Computed values

- orthorhombic Ba₄Ga₃Ge (Pmm2, orthorhombic): DFT (r2SCAN) NN Ga–Ga separation 2.65 angstrom, Ga–Ge nearest-neighbor distance 2.72 angstrom, Ba–Ga nearest-neighbor distance 3.45 angstrom, Ba–Ge nearest-neighbor distance 3.45 angstrom
- trigonal NaLiPuBr₆ (P-31c, trigonal): r²SCAN+rVV10 Li–Br nearest-neighbor distance 2.74 angstrom, Pu–Br nearest-neighbor distance 2.76 angstrom, Na–Br nearest-neighbor distance 2.94 angstrom
- tetragonal CaAg₂In₂ (P4/nmm, tetragonal): DFT (r2SCAN) Ag–In nearest-neighbor distance 2.67 angstrom, Ca–Ag nearest-neighbor distance 3.42 angstrom
- rhombohedral Y₃VCo₈ (R3m, rhombohedral): DFT (r2SCAN) NN Co–Co separation 2.36 angstrom, V–Co nearest-neighbor distance 2.39 angstrom, Y–Co nearest-neighbor distance 2.92 angstrom
- monoclinic Na₃Hg₂RhO₆ (C2/m, monoclinic): DFT (r2SCAN) Rh–O nearest-neighbor distance 1.97 angstrom, Na–O nearest-neighbor distance 2.30 angstrom, Hg–O nearest-neighbor distance 2.32 angstrom
- monoclinic Sc₆C₂O (C2/m, monoclinic): DFT (r2SCAN) Sc–C nearest-neighbor distance 2.21 angstrom, Sc–O nearest-neighbor distance 2.25 angstrom
- orthorhombic Ca₇RuN₆ (Pbcn, orthorhombic): DFT (r2SCAN) Ru–N nearest-neighbor distance 1.91 angstrom, Ca–N nearest-neighbor distance 2.30 angstrom
- cubic YbPtBi (F-43m, cubic): r²SCAN+rVV10 Pt–Bi nearest-neighbor distance 2.89 angstrom, Yb–Pt nearest-neighbor distance 2.89 angstrom
- hexagonal W₂N₃: r²SCAN+rVV10 W–N nearest-neighbor distance 2.00 angstrom
- rhombohedral CrWF₆ (R-3, rhombohedral): r²SCAN+U Cr–F nearest-neighbor distance 1.91 angstrom, W–F nearest-neighbor distance 2.07 angstrom
- BaZnSn (P63/mmc): DFT (r2SCAN) Zn–Sn nearest-neighbor distance 2.71 angstrom, Ba–Zn nearest-neighbor distance 3.68 angstrom
- triclinic EuCoP₂O₇ (P-1, triclinic): r²SCAN+U P–O nearest-neighbor distance 1.50 angstrom, Co–O nearest-neighbor distance 2.05 angstrom, Eu–O nearest-neighbor distance 2.49 angstrom